With PBEsol+DMFT, we obtain for Mn4Al3Ge [#123] a largest long-lived d-shell local moment in the paramagnetic state of 2.028 Bohr magnetons and a highest instantaneous on-site magnetic moment of the d electrons of 2.607 Bohr magnetons.
Calculations on RhSeF [#12] (at T = 600 K) with r2SCAN+rVV10 yield a frequency at 50% cumulative lattice thermal conductivity of 72 cm^-1 and a frequency at 90% cumulative lattice thermal conductivity of 145 cm^-1.
With r²SCAN, we obtain for AuGeS [#31] (remark: metallic, and in good metals electrons carry most of the heat) a K/G of 4.08, a longitudinal wave velocity of 3.75 km s⁻¹, a transverse speed of sound of 1.61 km s⁻¹, a Debye velocity of 1.82 km s⁻¹, a Debye temperature TD of 199 K and a κ_min of 0.52 W/m·K.
With r²SCAN, we obtain for the (011) La6BO6N3 surface [#63] (ON (out of LaO2N) termination above LaO (out of LaO2N) and La) a shift of the outer N atoms toward the vacuum, relative to the slab midplane of -0.03 Å and a shift of the outer O atoms toward the vacuum, relative to the slab midplane of -0.17 Å.
Calculations on Sc2CuSi2 [#12] with r²SCAN (remark: metallic, and in good metals electrons carry most of the heat) yield a K/G of 1.53, a longitudinal wave velocity of 7.13 km s⁻¹, a transverse speed of sound of 4.22 km s⁻¹, a Debye velocity of 4.67 km s⁻¹, a Debye temperature TD of 546 K and a κ_min of 1.3 W/m·K.
With r²SCAN, we obtain for the (010) Ca4Ti4O11 surface [#1] an E_surf of 1.09 J/m².
With r²SCAN, we obtain for BaHI3O9 [#14] an electron effective mass of 1.90 mₑ.
With r²SCAN, we obtain for the (132) ZnBe2S3 surface [#43] (ZnBe2S3 termination above ZnBe2S3) a surface energy averaged over both terminations of 0.62 J/m², an energy of the lowest unoccupied surface state below the CBM of 0.24 eV and a mean tensile surface stress τ (in-plane average) of 0.4 N/m.
Calculations on Li2SiS3 [#36] (start: r²SCAN) with GW (G0W0@r2SCAN) yield a calculated electronic band gap of 5.14 eV.
Calculations on SrAu2Ga2 [#129] (P = 1 GPa) with HSEsol+SOC yield a calculated electronic band gap of 0.00 eV.
Calculations on Pd7InSb2As2 [I4/mmm] with r²SCAN yield an antimony electric field gradient (Vzz) of -8.11 ×10²¹ V/m², a quadrupole asymmetry parameter for antimony of 0.00, a Sb quadrupolar coupling magnitude of 106 MHz, a highest zero-field quadrupole resonance frequency of the Sb nuclei of 31.9 MHz, an arsenic electric field gradient (Vzz) of -10.4 ×10²¹ V/m² and a quadrupole asymmetry parameter for arsenic of 0.00.
Calculations on valence-band holes in double perovskite NaLaMgWO6 [#12] with HSE06 + SOC yield a thermopower at 900 K for a doping level of 1e+18 cm⁻³ of 851 μV K⁻¹, a thermopower at 900 K for a doping level of 1e+19 cm⁻³ of 652 μV K⁻¹, a thermopower at 900 K for a doping level of 1e+20 cm⁻³ of 454 μV K⁻¹ and a thermopower at 900 K for a doping level of 1e+21 cm⁻³ of 258 μV K⁻¹.
With MACE-MPA-0 (machine-learned potential), we obtain for ZnSc2CSn [#123] a V/N of 17.0 Å^3/atom.
With a switching path (energies and Berry phases in r2SCAN+U), we obtain for WMo7O24 [#146] an ideal switching field of 15.9 MV/cm.
With HSE06, we obtain for a native Ca interstitial (Ca(i)) in CaTi2O5 [#55] (remark: further charges may be stable) a trap level Et − Ev (2+/+) of 3.77 eV and a trap depth Ec − Et (2+/+) of 0.53 eV.
Calculations on YSc3O6 [#11] with r2SCAN+rVV10 yield a magnetic moment per atom of 0.00 μB per atom.
With r²SCAN, we obtain for HfGe(BO3)2 [R-3] a Hf quadrupolar coupling magnitude of 564 MHz, a highest zero-field quadrupole resonance frequency of the Hf nuclei of 121 MHz, a boron electric field gradient (Vzz) of 2.71 ×10²¹ V/m², a quadrupole asymmetry parameter for boron of 0.00, a B quadrupolar coupling magnitude of 2.66 MHz and a highest zero-field quadrupole resonance frequency of the B nuclei of 1.33 MHz.
Calculations on a disordered solid solution of InxAl1−xN (x = 0.75) [#186] with r²SCAN yield an average In–N nearest-neighbor distance of 2.16 Å and an average Al–N nearest-neighbor distance of 1.93 Å.
With r2SCAN+U, we obtain for Cu2NiTi3(PO4)6 [P1] a calculated electronic band gap of 0.64 eV.
Calculations on Li incorporated on the Hg sublattice (LiHg) in cinnabar (HgS) [#154] (Δμ at the growth limit of lowest defect ΔHf) with r2SCAN+rVV10 with HSE06 band edges (remark: further charges may be stable) yield a defect formation energy of the +3 charge state for EF at the valence band edge of 1.15 eV, a defect formation energy of the +1 charge state for EF at the valence band edge of 0.75 eV, a defect formation energy of the 0 charge state for EF at the valence band edge of 1.15 eV and a defect formation energy of the -1 charge state for EF at the valence band edge of 1.56 eV.
With r2SCAN+rVV10, we obtain for Ccce AuSn4(010) on Pm-3m BaSnO3(100) a shortest interatomic distance across the interface of 2.13 Å and an interface dipole of 0.23 eV.
Calculations on CaIrGe3 [#107] with r²SCAN yield an optical dielectric constant (real part, 633 nm) of -8.7 and an imaginary dielectric function ε2(633 nm) of 15.
Calculations on LaCu3Te3 [#148] with r2SCAN+rVV10 yield an electron effective mass of 0.60 mₑ.
With r²SCAN, we obtain for Mg3Pd3Sn [#65] a DOS at EF of 0.36 per eV per atom.
Calculations on WSi3C4 [Amm2] (-3% biaxial strain in the (001) plane) with r²SCAN yield a longest Si–X distance (X = first-shell neighbor) of 1.943 Å and an out-of-plane strain ε⊥ for the (001) orientation of 2.587 %.
With r2SCAN+rVV10, we obtain for a two-dimensional (2D) nanosheet of ZrVTe4 [#10] (2-layer-thick film) (remark: doubtful) a density of states within about 0.2 eV of the Fermi energy of 0.361 states/eV per atom and a near-EF spin polarization of 45.10 %.
With HSE06, we obtain for KICl2 [#14] a calculated smallest direct band-gap energy Eg,dir of 3.50 eV, a calculated electronic band gap Eg with SOC included of 3.31 eV and a calculated lowest direct energy gap with spin–orbit effects of 3.37 eV.
Calculations on Mg5Si3 [I4/mcm] with r²SCAN yield a bulk modulus B0 of 57 GPa.
With r2SCAN+rVV10, we obtain for FrZnSbTe3 [#63] a Zn 3d partial density of states at the Fermi level per eV per Zn atom of 0.00, a Sb 5s partial density of states at the Fermi level per eV per Sb atom of 0.014, a Sb 5p partial density of states at the Fermi level per eV per Sb atom of 0.036, a Te 5s partial density of states at the Fermi level per eV per Te atom of 0.001 and a Te 5p partial density of states at the Fermi level per eV per Te atom of 0.020.
Calculations on F in an interstitial position (F(i)) in ZnInGaO4 [#160] with DD-RSH-CAM (remark: further charges may be stable) yield an E_ZPL (electron capture, initial charge 0) of 2.15 eV and a relaxation energy for electron capture in charge state 0 of 2.55 eV.
Calculations on HfTa3N4 [#12] (in the HfMo3N4 lattice) with PBEsol yield a density of states within about 0.2 eV of the Fermi energy of 0.302 states/eV per atom.
With r²SCAN, we obtain for sudburyite (PdSb) a λe-ph of 0.54, a relative contribution of the three lowest phonon branches to λ of 57 %, a superconducting transition temperature of 0.96 K, a superconducting critical temperature Tc (anisotropic calculation) of 1.2 K, a critical temperature Tc estimated with McMillan's equation of 1.1 K and an Allen-Dynes superconducting critical temperature of 1.1 K. Experimentally, PdSb (P63/mmc) has a superconducting temperature of 1.5 K (B8_1).